First-principles data

Within r²SCAN+U, Sr2Mn(BO3)2 (C2/m) is found to have an isochoric heat capacity (50 K) of 33 J/(mol K), an isochoric heat capacity (100 K) of 94 J/(mol K), an isochoric heat capacity (200 K) of 157 J/(mol K), an isochoric heat capacity (298 K) of 190 J/(mol K), an isochoric heat capacity (600 K) of 240 J/(mol K) and an isochoric heat capacity (1000 K) of 260 J/(mol K).

Within r2SCAN meta-GGA, Sr2Ag4Al3 (Fmmm) is found to have an energy above hull of 78 meV/atom, a cohesive energy of 3.09 eV/atom, a states at Fermi level of 0.43 per eV per atom, an unenhanced Sommerfeld coefficient of 9.09 mJ/(mol K²) and a density of 5.89 g/cm³.

Within DFT (PBEsol), LuInSi2O7 (C2) is found to have a mean electronic relative permittivity of 3.401, a mean linear thermal expansion coefficient at 300 K of 1.830 10⁻⁶/K, a mean Grüneisen parameter at 300 K of 0.356, a heat capacity at constant pressure at 300 K of 190.2 J/(mol K), an entropy at 298.15 K of 193.7 J/(mol K) and a long-wavelength refractive index (mean over directions) of 1.844.

SmCoGe2 (Cmcm) was studied in r2SCAN meta-GGA, where its isochoric heat capacity (50 K) equals 31.6 J/(mol K), its isochoric heat capacity (100 K) equals 65.6 J/(mol K), its isochoric heat capacity (200 K) equals 88.0 J/(mol K), its isochoric heat capacity (298 K) equals 94.0 J/(mol K), its isochoric heat capacity (600 K) equals 98.4 J/(mol K) and its isochoric heat capacity (1000 K) equals 99.2 J/(mol K).

Within r²SCAN+rVV10, SiC0.786 glass (2.342 g/cm3) (remark: a learned potential made the glass) is found to have a vibrational entropy at 300 K of 1.53 k_B per atom and a zero-point energy of 90.4 meV/atom.

VWAsP (Pmn21) was studied in PBEsol+DMFT, where its electronic heat capacity coefficient γ equals 7.000 mJ/(mol K²).

Within DFT (PBEsol), molybdenum diarsenide (MoAs2) (Cmc21) is found to have a lowest optical phonon at the zone centre (negative if imaginary) of 137.9 cm⁻¹, a mean linear thermal expansion coefficient at 300 K of 7.210 10⁻⁶/K, a mean Grüneisen parameter at 300 K of 1.483, a heat capacity at constant pressure at 300 K of 70.05 J/(mol K) and an entropy at 298.15 K of 85.50 J/(mol K).

Nb3WSe8 (Cm) was studied in r²SCAN+rVV10, where its energy above hull equals 9 meV/atom, its cohesive energy equals 5.10 eV/atom, its states at Fermi level equals 0.20 per eV per atom, its unenhanced Sommerfeld coefficient equals 5.8 mJ/(mol K²), its density equals 6.93 g/cm³ and its formation energy with spin-orbit coupling equals -0.897 eV/atom.

pyrochlore iron trifluoride (FeF3) was studied in r²SCAN+U, where its vibrational entropy (50 K) equals 6.8 J/(mol K), its vibrational entropy (100 K) equals 24.0 J/(mol K), its vibrational entropy (200 K) equals 61.2 J/(mol K), its vibrational entropy (298 K) equals 91.6 J/(mol K), its vibrational entropy (600 K) equals 154.4 J/(mol K) and its vibrational entropy (1000 K) equals 203.6 J/(mol K). In experiments on FeF3 (R-3c), the standard entropy is 98.4 J/(mol K) (298 K).

Within r2SCAN meta-GGA, BaNiCuAl5 (Imm2) is found to have an energy above hull of 21 meV/atom, a cohesive energy of 3.96 eV/atom, a states at Fermi level of 0.29 per eV per atom, an unenhanced Sommerfeld coefficient of 5.52 mJ/(mol K²) and a density of 4.43 g/cm³.

Mg3Pd4Al2 (P-3m1) was studied in r2SCAN meta-GGA, where its energy above hull equals 46 meV/atom, its cohesive energy equals 3.92 eV/atom, its states at Fermi level equals 0.35 per eV per atom, its unenhanced Sommerfeld coefficient equals 7.38 mJ/(mol K²) and its density equals 6.62 g/cm³.

Within PET-MAD corrected by r²SCAN, by thermodynamic integration, YHf2N3 (P-3m1) is found to have a heat of fusion by a potential corrected by DFT of 294.6 kJ/mol, a change of volume on melting by a potential corrected by DFT of 26.7 % and a melting point of 2933 K.

Within PBEsol+DMFT, chromium aluminium carbide MAX phase (Cr2AlC) (P63/mmc) is found to have an electronic heat capacity coefficient γ of 9.156 mJ/(mol K²). As measured, it has a Sommerfeld coefficient of 15.12 mJ/(mol K²) (Cr2AlC type, specific heat).

W2Ni3Pt4 (C2/m) was studied in r2SCAN meta-GGA, where its energy above hull equals 0.0 meV/atom, its cohesive energy equals 6.10 eV/atom, its states at Fermi level equals 0.44 per eV per atom, its unenhanced Sommerfeld coefficient equals 9.36 mJ/(mol K²), its density equals 17.84 g/cm³ and its formation energy with spin-orbit coupling equals -0.238 eV/atom.

Within PBEsol+DMFT, V2In (I4/mmm) (-3% biaxial strain parallel to (001)) is found to have an electronic heat capacity coefficient γ of 6.450 mJ/(mol K²).

Within r2SCAN meta-GGA, TaW (Cmmm) is found to have a lowest optical phonon at the zone centre (negative if imaginary) of 143.1 cm⁻¹, a mean linear thermal expansion coefficient at 300 K of 5.292 10⁻⁶/K, a mean Grüneisen parameter at 300 K of 1.695, a heat capacity at constant pressure at 300 K of 49.14 J/(mol K) and an entropy at 298.15 K of 70.40 J/(mol K).